Computed values

Q: What does r2SCAN with HSE06 band edges give for Ba vacancy in Ba2InGaO5 (Imma) (remark: further charges may be stable)?
A: The (-/2-) CTL above the VBM is 0.61 eV and the (-/2-) CTL below the CBM is 2.29 eV.

Q: What does r²SCAN give for the (001) surface of La2Be2O5 (C2/c)?
A: The surface energy γ is 1.32 J/m2.

Q: What does MACE-MPA-0 (machine-learned potential) give for Ag2Al6Cu (Immm)?
A: The Voigt–Reuss–Hill shear modulus is 29.37 GPa, the isotropic Young's modulus in the Voigt–Reuss–Hill (VRH) scheme is 78.79 GPa, the νH is 0.341, the longitudinal wave velocity of the polycrystalline aggregate is 5.204 km s⁻¹, the polycrystalline transverse sound velocity is 2.554 km s⁻¹ and the θD from the mean sound velocity is 325.4 K.

Task: estimate the CCSD(T) embedded in RPA+ result for vacancy-mediated O self-diffusion in bixbyite O3Sc2 (q=+2) (remark: not checked against measurements).
Answer: migration barrier for the third-shortest hop (2.84 Å) 0.64 eV

Q: What does r2SCAN with HSE06 band edges give for a Sr vacancy in strontianite (CO3Sr) (remark: further charges may be stable)?
A: The (-/2-) CTL above the VBM is 2.36 eV and the (-/2-) CTL below the CBM is 4.08 eV.

Task: estimate the r²SCAN result for MgSc2TaN4 (P2/m).
Answer: average QTAIM atomic volume of Mg 4.6 Å³, average QTAIM atomic volume of Sc 8.6 Å³, average QTAIM atomic volume of Ta 10.4 Å³ and average QTAIM atomic volume of N 13.5 Å³

Task: estimate the r²SCAN result for Ni8P2Sc (C2/m) (remark: metallic, and in good metals electrons carry most of the heat).
Answer: electronic part of the thermal conductivity at 300 K derived from the electrical resistivity via the W–F law 35 W m⁻¹ K⁻¹, B/G 2.66, speed of sound (longitudinal) 6.31 km s⁻¹, transverse wave speed cT 3.16 km s⁻¹, average sound velocity 3.54 km s⁻¹, Debye temperature 466 K and κ_min 1.4 W m⁻¹ K⁻¹

Task: estimate the r²SCAN result for the (001) surface of Ga2IrO6 (P21212).
Answer: surface energy γ 1.29 J/m2

Task: estimate the SevenNet-l3i5 (machine-learned potential) result for AuIrO2 (P63/mmc).
Answer: lowest optical phonon frequency at Γ (imaginary shown as negative) 35.62 cm⁻¹

Task: estimate the r²SCAN result for Ag2AlAu (C2/m).
Answer: orbital-resolved DOS at EF for Ag 4d (eV⁻¹ per Ag atom) 0.043, orbital-resolved DOS at EF for Au 5d (eV⁻¹ per Au atom) 0.067 and orbital-resolved DOS at EF for Al 3p (eV⁻¹ per Al atom) 0.36

Task: estimate the optB88-vdW result for 3R-NbSe2 (R3m).
Answer: lowest optical phonon frequency at Γ (imaginary shown as negative) 126.0 cm⁻¹

Q: What does r²SCAN give for Cd2Na3O6Sb (C2/m)?
A: The root-mean-square displacement of Na along one axis at 0 K is 0.065 Å, the root-mean-square displacement of Cd along one axis at 0 K is 0.036 Å, the root-mean-square displacement of Sb along one axis at 0 K is 0.030 Å and the root-mean-square displacement of O along one axis at 0 K is 0.055 Å.

Q: What does r2SCAN+U+rVV10 give for CsTi2Cl7 (P21/m) (at 300 K)?
A: The κ_lat is 0.77 W m⁻¹ K⁻¹, the isotopically pure lattice thermal conductivity is 0.79 W m⁻¹ K⁻¹, the lattice thermal conductivity including grain-boundary scattering (100 nm grains) is 0.69 W m⁻¹ K⁻¹, the phononic thermal diffusivity is 0.53 mm²/s, the CV is 1.45 MJ/(m³ K) and the anharmonic phonon linewidth as a percentage of phonon frequency (weighted by heat capacity) is 3.3.

Q: What does r²SCAN give for the (10-12) FeRu surface (P63/mmc)?
A: The surface energy γ is 2.63 J/m2.

Q: What does r²SCAN give for Ir2Pd3 (R-3m)?
A: The unscreened free-carrier plasma energy ħω_p is 6.67 eV, the minimum unscreened plasma energy over polarizations is 5.45 eV, the negative of the ratio of the real to the imaginary part of the permittivity at 633 nm is 1.0, the solar absorptance of an opaque sample is 20 %, the luminous transmittance of a 10 nm thick film is 15 % and the width of the hyperbolic region is 0.00 eV.

Task: estimate the PET-MAD-S 1.6 (machine-learned potential) result for B4HfNi4Zr (Cmmm) (+3.6% shear strain between [001] and [010]).
Answer: lowest optical phonon frequency at Γ (imaginary shown as negative) 134.5 cm⁻¹

Q: What does GGA-PBEsol give for double perovskite Ba2LuO6Ru (started as R-3) (remark: not the ground state)?
A: The net magnetic moment μ is 0.29 μB per atom.

Task: estimate the r2SCAN+rVV10 result for F6MgSn (R-3).
Answer: incompressibility 30 GPa

Task: estimate the r2SCAN+rVV10 result for CaCl6InTl (P-31c).
Answer: zz component of the In electric-field-gradient tensor in its principal axis system -0.36 ×10²¹ V/m², asymmetry parameter of the electric field gradient at In 0.00, modulus of the indium nuclear quadrupole coupling e²Qq/h 6.80 MHz, maximum indium nuclear quadrupole resonance (NQR) frequency 1.13 MHz, zz component of the Cl electric-field-gradient tensor in its principal axis system 10.4 ×10²¹ V/m² and asymmetry parameter of the electric field gradient at Cl 0.47

Task: estimate the r2SCAN+D3(BJ) result for LaIBr2 (Cmc21) (+2% uniaxial strain along [100]).
Answer: lowest optical phonon frequency at Γ (imaginary shown as negative) 48.41 cm⁻¹

Q: What does r²SCAN give for the (011) ordered Sn0.75Ge0.25O2 surface (Immm) (2 O termination above SnGe, from the bulk band edges)?
A: The surface electron affinity χ is 6.50 eV.

Q: What does r²SCAN give for 2H delafossite CuInO2?
A: The O 2p PDOS per atom integrated over occupied states is 5.0 and the occupied O 2p band centre relative to the VBM is -4.39 eV.

Q: What does GW (G₀W₀@r2SCAN) give for 3C-CSi (F-43m)?
A: The calculated energy band gap is 2.57 eV.
Experiment gives it a band gap of 2.2 eV (3C, bulk).

Q: What does GGA-PBEsol give for CoMoTaTi (F-43m) (remark: doubtful)?
A: The N(E) within ~0.2 eV of EF is 0.546 states/eV per atom.